| Compound | Symmetry | Case | Theory | Remark | Result |
|---|---|---|---|---|---|
| In₂Ag₂Se₃S | C2 | electron carriers | HSE06 + spin-orbit coupling | - | maximum power factor divided by relaxation time at room temperature 1.4 ×10¹⁰ W/(m K² s); maximum power factor divided by relaxation time at 600 K 3.8 ×10¹⁰ W/(m K² s); maximum power factor divided by relaxation time at 900 K 6.9 ×10¹⁰ W/(m K² s) |
| Cs5Nb2S4Cl9 | Immm | holes | HSE06 + spin-orbit coupling | - | maximum power factor divided by relaxation time at room temperature 8.4 ×10¹⁰ W/(m K² s); maximum power factor divided by relaxation time at 600 K 10 ×10¹⁰ W/(m K² s); maximum power factor divided by relaxation time at 900 K 10 ×10¹⁰ W/(m K² s) |
| TaBiO₄ | Pnna | electron carriers | r2SCAN + spin-orbit coupling | - | maximum power factor divided by relaxation time at room temperature 7.8 ×10¹⁰ W/(m K² s); maximum power factor divided by relaxation time at 600 K 17 ×10¹⁰ W/(m K² s); maximum power factor divided by relaxation time at 900 K 22 ×10¹⁰ W/(m K² s) |
| TiHfBa₂O₆ | P4mm | mobile holes (h⁺) | r2SCAN + spin-orbit coupling | - | maximum power factor divided by relaxation time at room temperature 13 ×10¹⁰ W/(m K² s); maximum power factor divided by relaxation time at 600 K 30 ×10¹⁰ W/(m K² s); maximum power factor divided by relaxation time at 900 K 53 ×10¹⁰ W/(m K² s) |
| BaGeS₂ | P2₁/c | mobile holes (h⁺) | r2SCAN + spin-orbit coupling | - | maximum power factor divided by relaxation time at room temperature 5.2 ×10¹⁰ W/(m K² s); maximum power factor divided by relaxation time at 600 K 10 ×10¹⁰ W/(m K² s); maximum power factor divided by relaxation time at 900 K 13 ×10¹⁰ W/(m K² s) |
| Ag₃AsO₄ | C2/c | mobile holes (h⁺) | r2SCAN + spin-orbit coupling | The undoped crystal's own electrons and holes change the coefficient by 10 μV/K or more up to 10¹⁹ per cm³ at 600 K and up to 10²⁰ at 900 K, and the second set's often at heavier doping and lower temperature too. Those values, of which some even have their sign reversed, hang on the gap, and on giving electrons and holes the same relaxation time. r2SCAN usually makes a gap too narrow. HSE06 gives these bands a gap of 1.28 eV | maximum power factor divided by relaxation time at room temperature 10 ×10¹⁰ W/(m K² s); maximum power factor divided by relaxation time at 600 K 17 ×10¹⁰ W/(m K² s); maximum power factor divided by relaxation time at 900 K 19 ×10¹⁰ W/(m K² s) |
| Y₄Te₃Se₂S₂ | C2/m | mobile holes (h⁺) | HSE06 + spin-orbit coupling | - | maximum power factor divided by relaxation time at room temperature 17 ×10¹⁰ W/(m K² s); maximum power factor divided by relaxation time at 600 K 24 ×10¹⁰ W/(m K² s); maximum power factor divided by relaxation time at 900 K 24 ×10¹⁰ W/(m K² s) |
| Ge₃Te₂Se | P3m1 | mobile holes (h⁺) | HSE06 + spin-orbit coupling | - | highest power factor normalised by the relaxation time at room temperature with a Seebeck coefficient of magnitude no less than 100 microvolts per K 9.4 ×10¹⁰ W/(m K² s); highest power factor normalised by the relaxation time at 600 K with a Seebeck coefficient of magnitude no less than 100 microvolts per K 34 ×10¹⁰ W/(m K² s) |
| CaMg2Sb2 | P-3m1 | electrons | r2SCAN + spin-orbit coupling | The undoped crystal's own electrons and holes change the coefficient by 10 μV/K or more up to 10¹⁸ per cm³ at 900 K, and the second set's often at heavier doping and lower temperature too. Those values hang on the gap, and on giving electrons and holes the same relaxation time. r2SCAN usually makes a gap too narrow. HSE06 gives these bands a gap of 1.14 eV | maximum power factor divided by relaxation time at room temperature 16 ×10¹⁰ W/(m K² s); maximum power factor divided by relaxation time at 600 K 44 ×10¹⁰ W/(m K² s); maximum power factor divided by relaxation time at 900 K 74 ×10¹⁰ W/(m K² s) |
| Ca2GeSe3 | Immm | electrons | r2SCAN + spin-orbit coupling | - | maximum power factor divided by relaxation time at room temperature 25 ×10¹⁰ W/(m K² s); maximum power factor divided by relaxation time at 600 K 56 ×10¹⁰ W/(m K² s); maximum power factor divided by relaxation time at 900 K 96 ×10¹⁰ W/(m K² s) |
| YAlGeO5 | Pbam | electrons | HSE06 + spin-orbit coupling | - | maximum power factor divided by relaxation time at room temperature 2.8 ×10¹⁰ W/(m K² s); maximum power factor divided by relaxation time at 600 K 7.5 ×10¹⁰ W/(m K² s); maximum power factor divided by relaxation time at 900 K 13 ×10¹⁰ W/(m K² s) |
| pyrochlore Sn₂Lu₂O₇ | - | mobile holes (h⁺) | r2SCAN + spin-orbit coupling | - | maximum power factor divided by relaxation time at room temperature 27 ×10¹⁰ W/(m K² s); maximum power factor divided by relaxation time at 600 K 40 ×10¹⁰ W/(m K² s); maximum power factor divided by relaxation time at 900 K 42 ×10¹⁰ W/(m K² s) |